First-principles data

Task: estimate the DFT (r2SCAN) result for tetragonal In1 Mn1 Ti2 [P4/mmm].
Answer: volume of the unit cell (4 atoms) 63.63 Å³

Q: What does hybrid DFT (HSE06) give for tetragonal As1 F5 O1 Rb2 [I4mm]?
A: The volume of the unit cell is 326.8 Å³ and the number of atoms in the cell is 18.

Q: What does revPBE give for MnIrSn [F-43m]?
A: The volume of the unit cell is 236.5 Å³ and the number of atoms in the cell is 12.

Q: What does DFT (r2SCAN) give for La2Ga2ZnCd [P-3m1]?
A: The volume of the unit cell is 295.3 Å³, the number of formula units Z is 2 and the volume per atom is 24.60 Å³.

Task: estimate the PET-OMAD-S (machine-learned potential) result for MgCu2-type SrAl2.
Answer: volume of the unit cell (24 atoms) 549.8 Å³

Task: estimate the DFT (r2SCAN) result for Sr2CoFeO6 [I4/mmm].
Answer: volume of the unit cell (Z = 2) 225.2 Å³

Q: What does hybrid DFT (HSE06) give for tetragonal Ga1 In2 Rh2 Ru1 [I4/mmm]?
A: The volume of the unit cell (24 atoms) is 369.1 Å³.

Q: What does DFT (r2SCAN) give for rhombohedral Ca3 Cr1 Ni1 O6 [R-3c]?
A: The volume of the unit cell (hexagonal axes) is 755.0 Å³ and the number of formula units Z is 6.

Q: What does DFT (r2SCAN) give for tetragonal As1 Ta1 [I41md]?
A: The volume of the unit cell (Z = 4) is 138.7 Å³.

Task: estimate the TPSS result for rhombohedral C1 Mo1 N1 Nb1 [R3m].
Answer: volume of the unit cell (hexagonal axes) 131.6 Å³ and number of atoms in the cell 12

Q: What does rVV10 give for YbCl2 [Pbca]?
A: The volume of the unit cell is 598.6 Å³ and the number of atoms in the cell is 24.

Q: What does PET-OMAD-S+D3(BJ) (machine-learned potential) give for triclinic In1 P1 S3 Se1 [P1]?
A: The volume of the unit cell is 137.5 Å³, the number of atoms in the cell is 6 and the volume per atom is 22.92 Å³.